Simulation summary

r²SCAN run on Sc3Au [Immm, no. 71] finished: E above hull = 91 meV/atom, atomization energy per atom = 4.32 eV/atom, Fermi-level density of states = 0.71 per eV per atom, unrenormalised electronic heat capacity coefficient = 6.72 mJ/(mol K²), density ρ = 6.34 g/cm3, formation energy with SOC = -0.469 eV/atom
PBEsol+DMFT run on Co2PtTe6 (10-10) surface [P-31m, no. 162], 11.6 Å film finished: γ = 15.948 mJ/(mol K²)
GGA-PBEsol run on ZnCd2STe2 [I-4m2, no. 119] finished: lowest optical phonon frequency at Γ (imaginary shown as negative) = 36.81 cm⁻¹, directionally averaged linear coefficient of thermal expansion (CTE) at 300 K = 6.058 ppm/°C, macroscopic Grüneisen parameter at 300 K = 0.661, heat capacity C_p at 300 K = 143.94 J/(mol K), S(298.15 K) = 250.62 J/(mol K)
PBEsol+DMFT run on Cu3PdNi4 [R-3m, no. 166] finished: γ = 72.264 mJ/(mol K²)
r²SCAN run on Zr3Tc2Al [P4/mmm, no. 123] finished: E above hull = 0.0 meV/atom, atomization energy per atom = 6.03 eV/atom, Fermi-level density of states = 0.45 per eV per atom, unrenormalised electronic heat capacity coefficient = 6.42 mJ/(mol K²), density ρ = 7.54 g/cm3
r²SCAN run on MnCoIr2 [I-4m2, no. 119] finished: E above hull = 119 meV/atom, atomization energy per atom = 5.68 eV/atom, Fermi-level density of states = 0.98 per eV per atom, unrenormalised electronic heat capacity coefficient = 9.20 mJ/(mol K²), density ρ = 15.69 g/cm3, formation energy with SOC = -0.134 eV/atom
r2SCAN+U+rVV10 run on NiCo5O12 [P-1] finished: vibrational entropy at 50 K = 11 J/(mol K), vibrational entropy at 100 K = 40 J/(mol K), vibrational entropy at 200 K = 130 J/(mol K), vibrational entropy at 298 K = 230 J/(mol K), vibrational entropy at 600 K = 481 J/(mol K), vibrational entropy at 1000 K = 693 J/(mol K)
r²SCAN run on MgWO4 [P2/c, no. 13] finished: vibrational entropy at 50 K = 7.2 J/(mol K), vibrational entropy at 100 K = 24.6 J/(mol K), vibrational entropy at 200 K = 67.2 J/(mol K), vibrational entropy at 298 K = 105.6 J/(mol K), vibrational entropy at 600 K = 192.0 J/(mol K), vibrational entropy at 1000 K = 263.4 J/(mol K); vs experimental value: standard entropy 101.17 J/(mol K) (monoclinic, 298.15 K)
r²SCAN run on LaAu2GeSi [I4mm, no. 107] finished: E above hull = 0.0 meV/atom, atomization energy per atom = 4.54 eV/atom, Fermi-level density of states = 0.27 per eV per atom, unrenormalised electronic heat capacity coefficient = 3.20 mJ/(mol K²), density ρ = 10.38 g/cm3, formation energy with SOC = -0.690 eV/atom
PBEsol+DMFT run on Ca3Co4Ga2 [C2/m, no. 12] finished: γ = 78.966 mJ/(mol K²)
r²SCAN run on CaIr2Si [I41/amd] finished: E above hull = 12 meV/atom, atomization energy per atom = 6.08 eV/atom, Fermi-level density of states = 0.36 per eV per atom, unrenormalised electronic heat capacity coefficient = 3.40 mJ/(mol K²), density ρ = 10.41 g/cm3, formation energy with SOC = -0.809 eV/atom
r²SCAN run on Ti2PdSi2 [C2/m, no. 12] finished: E above hull = 76 meV/atom, atomization energy per atom = 5.32 eV/atom, Fermi-level density of states = 0.55 per eV per atom, unrenormalised electronic heat capacity coefficient = 6.50 mJ/(mol K²), density ρ = 5.71 g/cm3